DFT results

Crystal; Symmetry; Method; Remark; Result
HRhSe2; Pmn2_1; HSE06+D3(BJ); -; "cell volume 137.0 Å³; number of atoms in the cell 8"
Sn2SiTeSe2S; Cm; PET-OMat-S (machine-learned potential); -; cell volume (Z = 2) 454.9 Å³
GeSeS; I212121; r2SCANh; -; cell volume (12 atoms) 313.2 Å³
Al5CuRh2; Pm; MACE-MPA-0 (machine-learned potential); -; cell volume (Z = 1) 114.0 Å³
Cu3Pt; Pmm2; MEAM (force field); doubtful: it relaxed to a cell whose proportions differ from the given one's by over 8%; cell volume (Z = 1) 51.27 Å³
CuSiAsTe; R3m; r²SCAN; -; "cell volume (hexagonal axes) 281.1 Å³; number of atoms in the cell 12"
ThCeN2; R-3m; PBE; -; cell volume (hexagonal axes, 12 atoms) 201.5 Å³
Pt6Ga8Si; R-3; PBEsol; -; "cell volume (hexagonal axes) 726.9 Å³; number of formula units Z 3"
LiAuZn2; Fm-3m; r²SCAN; -; cell volume (16 atoms) 232.6 Å³
Be2Li2GeS; P4mm; LDA; -; cell volume (6 atoms) 79.50 Å³
Bi2SbTe4; Imma; HSE06; -; "cell volume 977.5 Å³; number of atoms in the cell 28"
BiLi6NaO6; R-3m; MACE-MPA-0 (machine-learned potential); -; "cell volume (hexagonal axes, Z = 3) 464.8 Å³; volume per atom 11.07 Å³"
Bi2SSe2; Pnma; PBEsol; -; cell volume (Z = 4) 522.9 Å³
GaCuY2; Fm-3m; MS0; -; cell volume (Z = 4) 351.8 Å³
Rb2KCu2Cl7; I4/mmm; r2SCAN+rVV10; -; "cell volume 583.2 Å³; number of atoms in the cell 24"
PdSe; P6_3/mmc; PET-MAD-S 1.6 (machine-learned potential); -; "cell volume 74.15 Å³; number of atoms in the cell 4; volume per atom 18.54 Å³"
Sn4NiIr; P4/mmm; r²SCAN; -; "cell volume 124.4 Å³; number of formula units Z 1"
scheelite-type MoCaO4; I4_1/a; r²SCAN; -; "cell volume (Z = 4) 310.8 Å³; volume per atom 12.95 Å³"
MnSb2; I4/mcm; r²SCAN; -; cell volume (12 atoms) 268.6 Å³
GaIrSrBa; Cm; r²SCAN; -; "cell volume 280.8 Å³; number of formula units Z 2"
Sn2HfS6; R-3; vdW-DF3-opt2; -; cell volume (hexagonal axes, 27 atoms) 619.3 Å³
YLaO3; P3m1; PBEsol; -; "cell volume 73.13 Å³; number of atoms in the cell 5"
B19 IrMo; -; LDA; -; cell volume (Z = 2) 57.16 Å³
NHS2F6; P1; rev-vdW-DF2; -; "cell volume 147.7 Å³; number of formula units Z 1; volume per atom 14.77 Å³"